DFT results

Compound  Space group  Theory  Remark  Result
I2 Nd2 O8 Ti3  #60  r2SCAN+rVV10  4f moments left out  total moment μ_tot 0.00 μB per formula unit
Hf5 N3 Zr1  #12  DFT-r2SCAN  -  total magnetic moment per formula unit 0.00 μB
Ir1 O4 V1  #109  DFT-HSE06  -  total magnetic moment 2.00 μB per formula unit
Ge6 Mn1 Ru6 Sc4  #229  DFT-PBE  another spin order may be lower  magnetic moment 2.69 μB per formula unit
zinc phosphorus trisulfide (Zn2P2S6)  #5  r2SCAN+rVV10  -  total spin moment 0.00 μB/formula unit
Cr2 Cu1 Pd8  #12  DFT-r2SCAN  -  total magnetic moment per formula unit 0.00 μB
La1 O1 Sb1 Zn1  #129  DFT-r2SCAN  -  magnetic moment 0.00 μB per formula unit
Hf2 O8 Ti1 V1  #2  AM05  another spin order may be lower  total moment μ_tot 1.00 μB per formula unit
C7 Hf4 Sc2 Ta2  #12  DFT-r2SCAN  -  net magnetic moment 0.00 μB/formula unit
Ca3 Li3 Mg17 Nd3 Zn3  #160  DFT-r2SCAN  4f moments left out; the magnetic order is undecided  magnetic moment 0.33 μB per formula unit
Ca2FeSbO6  R3  r2SCAN+U  -  total magnetic moment 0.00 μB/formula unit
K1 Mo1 O6 V1  #1  r2SCAN+rVV10  -  magnetic moment per formula unit 0.00 μB
Au2 Li1 Mn1  #225  WC  another spin order may be lower  net moment 4.09 μB/formula unit
Co8 Ga1 Mn4 Si3  #166  DFT-r2SCAN  -  total spin moment per formula unit 19.07 μB
cubic manganese hexafluorozirconate  -  TPSS  other calculations of this phase find no net moment  magnetic moment per formula unit 5.00 μB
Ti1 W1  #227  DFT-r2SCAN  -  total spin moment 0.8 μB/formula unit
Co1 Mn3 Si4  #146  OFR2  the magnetic order is undecided  magnetic moment per formula unit 0.00 μB
B4 Ca1 Os2 Ru2  #81  DFT-PBE  -  net moment per formula unit 0.00 μB
Rh5Ga2As  Pbam  DFT-r2SCAN  -  magnetic moment 0.00 μB per formula unit
TlFeCrF6  P42/mmc  r2SCAN+U  -  net moment 7.00 μB/formula unit
Ga1 Na1 Ni3 O5  #160  DFT-r2SCAN  the magnetic order is undecided  magnetic moment 2.0 μB/formula unit
Ba1 Hg1 S2  #26  DFT-r2SCAN  -  magnetic moment per formula unit 0.00 μB
Al1 Li1 Nb1 Sc1  #216  DFT-r2SCAN  -  magnetic moment 0.00 μB per formula unit
Ta6Fe7  R-3m  DFT-PBE  -  total moment μ_tot 8.75 μB per formula unit